Formula  Space group  Theory  Remark  Bulk modulus divided by modulus of rigidity  Longitudinal sound velocity [km s⁻¹]  vt [km s⁻¹]  vm [km s⁻¹]  Debye temp. [K]  Minimal lattice thermal conductivity (k_min) [W/mK]  observed
CrFeTe4  P2/m, No. 10  r2SCAN+rVV10  metallic, and in good metals electrons carry most of the heat  2.87  2.86  1.39  1.57  158  0.36  -
Ga4PtIr3Ca2  P-4m2, No. 115  r2SCAN  metallic, and in good metals electrons carry most of the heat  3.71  4.16  1.85  2.09  237  0.63  -
Mn2FeGe5  P-4n2  r2SCAN  metallic, and in good metals electrons carry most of the heat  1.13  4.94  3.14  3.45  422  1.1  -
SnCuLa3S7  P63, No. 173  r2SCAN  -  2.11  4.42  2.38  2.66  276  0.62  -
Sc5HfAl2  Pbam  r2SCAN  metallic, and in good metals electrons carry most of the heat  1.40  5.57  3.37  3.72  398  0.88  -
vanadyl molybdate  Cm, No. 8  r2SCAN+U  -  1.62  5.98  3.48  3.86  501  1.4  -
CuCo3P4O16  Pm, No. 6  r2SCAN+U  -  1.19  5.75  3.62  3.98  526  1.4  -
TiHf2Mg3N6  C2/m, No. 12  r2SCAN  -  1.34  7.46  4.56  5.04  680  1.9  -
C10H10BrO5P  P-1  r2SCAN+rVV10  -  2.29  3.76  1.98  2.21  306  0.93  -
NiMo2VP4  P-3m1, No. 164  r2SCAN  metallic, and in good metals electrons carry most of the heat  1.44  7.27  4.36  4.83  600  1.6  -
Sn2In2Te5  C2/m, No. 12  r2SCAN+rVV10  -  2.28  2.62  1.38  1.54  139  0.27  -
Pd6Sr2Sb  C2/m, No. 12  r2SCAN  metallic, and in good metals electrons carry most of the heat  3.40  3.97  1.83  2.06  225  0.57  -
wurtzite InAs  P63mc  r2SCAN+rVV10  -  2.14  4.16  2.23  2.49  244  0.52  InAs (F-43m): longitudinal speed of sound = 4.28 km/s, transverse speed of sound = 2.35 km/s; InAs (sphalerite, F-43m): Debye temperature = 249 K
Ag2SnTeS2  Cmc21  r2SCAN+rVV10  -  4.46  3.49  1.45  1.64  163  0.40  -
GeRuS  Pmn21, No. 31  r2SCAN  -  1.43  6.41  3.86  4.27  505  1.2  -
In4IrRhY2  Amm2, No. 38  r2SCAN  metallic, and in good metals electrons carry most of the heat  3.06  4.02  1.92  2.15  230  0.56  -
Sr2Ni3IrSn4  P-4m2  r2SCAN  metallic, and in good metals electrons carry most of the heat  2.50  4.09  2.09  2.34  252  0.60  -
Ga2ZnNiLa  Imm2, No. 44  r2SCAN  metallic, and in good metals electrons carry most of the heat  2.25  4.47  2.36  2.64  296  0.73  -
Y8Si3PS4  R-3m, No. 166  r2SCAN  metallic, and in good metals electrons carry most of the heat  1.46  5.94  3.55  3.93  411  0.89  -
MoPd7  I4/mmm  r2SCAN  metallic, and in good metals electrons carry most of the heat  2.59  5.07  2.56  2.87  347  0.94  -
Pd5GeSb  P4/mmm, No. 123  r2SCAN  metallic, and in good metals electrons carry most of the heat  3.28  4.61  2.15  2.42  284  0.77  -
Ti4AuZnN2  P-6m2  r2SCAN  metallic, and in good metals electrons carry most of the heat  1.79  6.23  3.53  3.92  495  1.3  -
AgCrHfS4  P2/m  r2SCAN  -  2.73  4.04  2.00  2.25  245  0.60  -
AlGaAgZr  Pmmm, No. 47  r2SCAN  metallic, and in good metals electrons carry most of the heat  1.87  5.27  2.95  3.28  376  0.92  -